r2SCAN gives LaTi₂Ir₂ [No. 139] an absorptive part of the interband relative permittivity at 3 eV of 15 and an absorptive part of the interband relative permittivity at 5 eV of 13. r2SCAN predicts that Ba₂Pt₃AuGe₄ [No. 115] has an absorption cross section per unit volume of a small sphere in water from 400 to 700 nm of 27 μm²/μm³ and an absorption cross section per unit volume of a small sphere in water from 700 to 1350 nm of 5.9 μm²/μm³. r²SCAN+rVV10 predicts that tin sesquiselenide (Sn₂Se₃) [No. 9] has a calculated band-gap energy of 0.9 eV. HSE06 gives NaNdS₂ [No. 166] an electronic part of the relative permittivity (ε_el) of 4.76, a refractive index of 2.18, a refractive index anisotropy (Δn) of 0.256, a reflectance in the transparent region below the gap of 0.138 and an α_e of 13.0 Å³ per formula unit.